Calculations on the Zn₀.₇₅Mg₀.₂₅Se₀.₁₈₇₅Te₀.₈₁₂₅/In₀.₀₆₂₅Ga₀.₉₃₇₅P₀.₁₈₇₅Sb₀.₈₁₂₅ interface on InAs(110) with HSE06 with spin–orbit coupling (remark: this method failed a lab check: barrier for electrons) yield a band offset CBM(In₀.₀₆₂₅Ga₀.₉₃₇₅P₀.₁₈₇₅Sb₀.₈₁₂₅) − CBM(Zn₀.₇₅Mg₀.₂₅Se₀.₁₈₇₅Te₀.₈₁₂₅) of -0.604 eV. Calculations on Sn_In in 2H-InCuO₂ (optimal growth conditions for forming the defect) with r2SCAN with HSE06 band edges yield a formation energy for EF in the middle of the band gap of 0.45 eV. Calculations on Au3Sn4 (space group R-3m) with r2SCAN, from the Fermi surface yield a mean plasma energy ħω_p of 6.22 eV. With HSE06, we obtain for Ba2V3HP6O22 (space group P-1) a calculated bandgap energy of 3.14 eV. With r2SCAN+U, we obtain for neutral V_Ni in trilayer nickelate Ni₃La₄O₈ (4e (0, 0, 0.12), Ni-rich environment) a net moment change of 0.0 μ_B. Calculations on CuYSrTe₂Se (space group #63) with r2SCAN with spin–orbit coupling (remark: The undoped crystal's own electrons and holes change the coefficient by 10 μV/K or more up to 10¹⁸ per cm³ at 900 K, and the second set's often at heavier doping and lower temperature too. Those values hang on the gap, and on giving electrons and holes the same relaxation time. r2SCAN usually makes a gap too narrow. HSE06 gives these bands a gap of 1.10 eV) yield an intrinsic conductivity normalised by the relaxation time τ at 600 K of 0.0021 ×10¹⁸ per Ω m s and an intrinsic conductivity normalised by the relaxation time τ at 900 K of 0.046 ×10¹⁸ per Ω m s. Calculations on CdFeCr4S8 (space group F-43m) with r2SCAN yield a cell volume per atom of 18.6 Å³/atom. Calculations on Sr₂Hf₃S₈ (strontium hafnium sulfide) (space group #12) with r2SCAN+rVV10 yield a B/G ratio of 2.80, a longitudinal wave velocity of 4.20 km/s, a transverse wave speed cT of 2.07 km/s, a mean acoustic wave velocity of 2.32 km/s, a Debye temperature TD of 236 K and a κL,min of 0.54 W/m·K. With PET-OMat-S (machine-learned potential), we obtain for AuAlSiSe4 (space group I-4) a compression modulus of 35 GPa. Calculations on Fr₂NiBr₅ (francium nickel bromide) (space group #107) with r2SCAN+U+rVV10 yield a VBM offset between the two spin channels of 0.04 eV and an opposite-spin CBM relative to the overall CBM of 1.56 eV. Calculations on MnBAsO (space group #26) (P = 12 GPa) with PBEsol yield a max. atomic spin moment ms of 2.956 μ_B. With r2SCAN, we obtain for Ba3(Te2O5)(TeO3)Br2 (space group Pnma) an avg. Bader charge (Ba) of 1.65 e, an avg. Bader charge (Te) of 2.25 e, an avg. Bader charge (Br) of -0.76 e and an avg. Bader charge (O) of -1.27 e. With r2SCAN+rVV10, we obtain for Tl₃Tm₂YS₆ (thallium thulium yttrium sulfide) (space group #12) (remark: 4f levels left out) a calculated bandgap energy of 1.59 eV. Calculations on GeAsSe (space group Pnna) with r2SCAN+rVV10 yield a lattice contribution to the thermal conductivity along a at 300 K (Boltzmann transport, r2SCAN functional) of 4.83 W/m·K, a b-axis lattice thermal conductivity at 300 K from the Boltzmann transport equation with r2SCAN of 5.25 W/m·K, a lattice thermal conductivity κL in the c direction at 300 K from the phonon BTE with the r2SCAN functional of 0.80 W/m·K, a thermal-conductivity-weighted median phonon mean free path at 300 K from r2SCAN BTE calculations of 48.4 nm, an isotope-pure κph at T = 300 K, averaged over directions (BTE, r2SCAN) of 3.74 W/m·K and a Γ_4ph/Γ_total of heat-carrying phonons at 300 K (r2SCAN, BTE) of 10.0 %. With r2SCAN with spin–orbit coupling, we obtain for SrLaI₄ (strontium lanthanum iodide) (space group #15) (remark: The undoped crystal's own electrons and holes change the coefficient by 10 μV/K or more up to 10²⁰ per cm³ at 300 K, up to 10²⁰ at 600 K and up to 10²⁰ at 900 K, and the second set's often at heavier doping and lower temperature too. Those values hang on the overlap, and on giving electrons and holes the same relaxation time. r2SCAN can close a real gap) an intrinsic S at T = 300 K (DOS scattering model) of 21 uV/K, an intrinsic S at T = 600 K (DOS scattering model) of 29 uV/K and an intrinsic S at T = 900 K (DOS scattering model) of 33 uV/K. With r2SCAN, we obtain for La2ScRh3Ge4 (space group P-4m2) a compression modulus of 118 GPa. With r2SCAN, we obtain for antifluorite Mg₂C (+1% [111] uniaxial strain) a ΔE vs. the undeformed cell of 0.611 meV/atom and a σ_uniaxial (tensile > 0) of 1.478 GPa. Calculations on PdNiSi₂ (palladium nickel silicide) (space group #25) with r2SCAN yield an electron-phonon coupling constant λ of 0.334 and an electronic mean free path at T = 300 K of 11.05 nm. With r2SCAN with HSE06 band edges, we obtain for Oᵢ in Li₂PdO₂ (lithium palladium oxide) (space group #71) (remark: further charges may be stable) an E_ZPL (hole capture, initial charge -1) of 2.19 eV, a reorganisation energy λ for hole capture by a centre of charge -1 of 0.51 eV, a mean phonon energy Eph for capture of a hole by the -1 charge state of 48 meV, a lower bound to the Huang-Rhys S factor for hole capture at a centre in charge state -1 of 10.6, a classical hole capture barrier from the configuration coordinate diagram (initial charge -1) of 1.39 eV and a free-to-bound emission peak (radiative hole capture, initial q = -1) of 1.68 eV. With r2SCAN+rVV10, we obtain for spinel MgSc₂S₄(110) with a tetragonal CuGaSe₂(110) overlayer a work per unit area to separate the interface into two free surfaces of 0.603 J m-2, a shortest distance across the interface of 2.26 Å and an interfacial dipole of 0.306 eV. With HSE06, we obtain for chalcopyrite CdGeAs₂ a calculated Eg^dir of 0.44 eV. When it is measured, the band gap is 0.53 eV (0 K). With r2SCAN, we obtain for intermetallic HfRu₃Ga₂ (space group #164) a real part of the relative permittivity at 633 nm of 8.3 and an imaginary part of the relative permittivity at 633 nm of 18. With r2SCAN+rVV10, we obtain for a (33-1)-oriented surface of Zn₃TeSe₂ (space group #9) (top layer Zn, then Zn₂TeSe₂, from the bulk band edges) a surface IP of 5.66 eV. Calculations on LaInTe₂ (lanthanum indium telluride) (space group #38) with PET-OMAD-S (machine-learned potential) yield a GH of 26.12 GPa, a Young's modulus (Voigt–Reuss–Hill average) of 66.02 GPa, a Poisson's ratio (Hill) of 0.264, a longitudinal sound velocity vl (polycrystalline) of 3.428 km/s, a shear sound speed (polycrystalline) of 1.942 km/s and an elastic-constant Debye temperature TD of 205.8 K. With SevenNet-0+D3(BJ) (machine-learned potential), we obtain for SrCuO6I (space group P312) a lowest ω_opt(Γ) (< 0 if imaginary) of 111.2 1/cm. With r2SCAN, we obtain for Ga₅N₂PSb₂ (space group #160) (P = 2.5 GPa) a unit-cell edge length a of 3.734 Å, a c of 47.28 Å, a ρ_calc of 5.681 g/cm^3, an average distance from each atom to its closest neighbor of 2.183 Å, a minimum distance from P to its nearest neighbors of 2.307 Å and a d_max from P to its first coordination shell of 2.310 Å. With MVS, we obtain for a slab cut parallel to the (001) plane of intermetallic BaCaSn (~10 Å thick, outermost Ba replaced by Sr) a calculated direct band gap of 1.025 eV. Calculations on MgSnSe₂ (magnesium tin selenide) (space group #164) with r2SCAN yield a lowest ω_opt(Γ) (< 0 if imaginary) of 48.56 1/cm. With r2SCAN+D3(BJ), we obtain for TaPt2S3Se3 (space group P3m1) (-2.4% uniaxial strain along [1-100]) a density of states within about 0.2 eV of the Fermi energy of 0.228 states/eV per atom, a ΔE vs. the undeformed cell of 4.892 meV/atom and a σ_uniaxial (tensile > 0) of -3.167 GPa. With r2SCAN+U, we obtain for KMnPaO₅ (potassium manganese protactinium oxide) (space group #15) a Curie temperature (Tc) of 11 K, a magnetic transition temperature (MFA) of 15 K, a Curie-Weiss temperature θCW of 15 K, an energy width of the spin-wave spectrum of 5.0 meV, a spin wave stiffness D of 11 meV Å² and an exchange stiffness A of 0.10 pJ/m. With r2SCAN+rVV10 with HSE06 band edges, we obtain for B_Si in orthorhombic SiSe₂ (space group #72) a ZPL of the conduction-band-to-defect transition (initial charge state 0) of 1.72 eV, a relaxation energy E_rel (electron capture, initial charge 0) of 0.13 eV, a PL peak position for radiative electron capture by the 0 charge state of 1.59 eV and a 300 K emission peak width (FWHM) for capture of a CBM electron by the 0 charge state of 0.19 eV. With r2SCAN, we obtain for Sr2Au3Al4Sn (space group P-4m2) an electronic density of states at the Fermi level N(EF) of 0.38 per eV per atom.